DFT results

Formula & Space group & System & Theory & Remark & Result \\
\hline
Sr3Al2O5Cl2 & P212121 & - & DFT (r2SCAN) & - & theoretical band gap 4.96 eV \\
SrPb2US6 & R3 & - & r2SCAN+rVV10 & - & strontium electric field gradient (V_zz) 2.54 ×10²¹ V/m²; strontium electric field gradient (EFG) asymmetry parameter 0.00; absolute value of the nuclear quadrupole coupling constant of strontium 18.7 MHz; highest nuclear quadrupole resonance frequency of strontium 3.12 MHz; uranium electric field gradient (V_zz) 2.34 ×10²¹ V/m²; uranium electric field gradient (EFG) asymmetry parameter 0.00 \\
monoclinic BaSr₆Ca₂ & C2/m, monoclinic & - & DFT (r2SCAN) & - & ⟨q_Bader⟩(Ba) 0.32 e; ⟨q_Bader⟩(Sr) 0.26 e; ⟨q_Bader⟩(Ca) -0.95 e \\
tetragonal HfZr₂Ag & P4/mmm, tetragonal & - & DFT (r2SCAN) & - & E_form -0.07 eV/atom \\
rhombohedral In₆TeO₁₂ & R-3, rhombohedral & Mg-for-In substitution (MgIn) & r2SCAN with HSE06 band edges & - & ε(2+/+) − E_v 0.77 eV; E_c − ε(2+/+) 2.10 eV; ε(+/0) − E_v 0.91 eV; E_c − ε(+/0) 1.96 eV; ε(0/-) − E_v 1.01 eV; E_c − ε(0/-) 1.86 eV \\
trigonal CsScP₂S₆ & P312, trigonal & - & r2SCAN+rVV10 & - & G-modulus 9 GPa; elastic modulus (E) 25 GPa \\
CuAl2-type AgIn₂ & - & Ru-for-In substitution (RuIn), 6.25% Ru-doped & DFT (r2SCAN) & - & density of states within about 0.4 eV of the Fermi energy 0.409 states/eV per atom \\
tetragonal Ti₅Co₆Ni₂Cu₂In₅ & I-4m2, tetragonal & - & DFT (PBEsol) & the magnetic order is undecided & maximum magnetic moment on an individual atom 0.88 μB; volume magnetization μ_0M 0.07 T; spin polarization ratio at the Fermi energy (absolute value) 3 %; lowest energy among non-FM spin configurations, referenced to FM -4 meV per magnetic atom \\